When Pd8In2S [No. 123] is calculated with r2SCAN, the hull distance is 5 meV/atom, the cohesive energy (E_coh) is 4.14 eV per atom, the N(E_F) is 0.31 per eV per atom, the bare electronic specific heat coefficient γ is 8.0 mJ/(mol K²) and the D_calc is 10.62 g/cm3. When VSnS2Se2 [No. 6] (at 6 gigapascals) is calculated with PBEsol+DMFT, the γ_el is 21.078 mJ/(mol K²). When NbS2Br2 [C2/m] is calculated with r2SCAN+rVV10, the C_v(50 K) is 33.0 J/(mol K), the C_v(100 K) is 69.0 J/(mol K), the C_v(200 K) is 100.5 J/(mol K), the C_v(298 K) is 112.0 J/(mol K), the C_v(600 K) is 121.0 J/(mol K) and the C_v(1000 K) is 123.5 J/(mol K). When ZrNi4As2 [No. 136] is calculated with r2SCAN, the hull distance is 0.0 meV/atom, the cohesive energy (E_coh) is 4.86 eV per atom, the N(E_F) is 0.74 per eV per atom, the bare electronic specific heat coefficient γ is 12.18 mJ/(mol K²) and the D_calc is 8.58 g/cm3.